Computed values

Task: estimate the PET-OMat-S+D3(BJ) (machine-learned potential) result for Bi2Te3 (R3m).
Answer: unit-cell volume (hexagonal axes, 15 atoms) 511.8 Å³ and volume per atom 34.12 Å³

Q: What does GGA-PBEsol give for Co3Pd (Pmmm)?
A: The unit-cell volume (Z = 1) is 46.33 Å³.

Q: What does PET-OMat-S (machine-learned potential) give for Pd2IrNiSi8 (P2/m) (remark: doubtful: it relaxed to a cell whose proportions differ from the given one's by over 8%)?
A: The unit-cell volume (Z = 1) is 184.1 Å³.

Q: What does PET-OMat-S+D3(BJ) (machine-learned potential) give for Y2ScGaN4 (R3m)?
A: The unit-cell volume (hexagonal axes) is 296.3 Å³, the number of atoms in the cell is 24 and the volume per atom is 12.35 Å³.

Q: What does r2SCAN meta-GGA give for B2 TiAl?
A: The unit-cell volume (Z = 1) is 31.90 Å³.

Q: What does r2SCAN+rVV10 give for Hf2Ag (I4/mcm)?
A: The unit-cell volume is 244.0 Å³ and the number of formula units Z is 4.

Q: What does GGA-PBE give for ScIrAl2 (Fm-3m)?
A: The unit-cell volume is 249.8 Å³ and the number of atoms in the cell is 16.

Task: estimate the r2SCAN meta-GGA result for Y3Zn4Sn2 (C2/m).
Answer: unit-cell volume 395.8 Å³, number of atoms in the cell 18 and volume per atom 21.99 Å³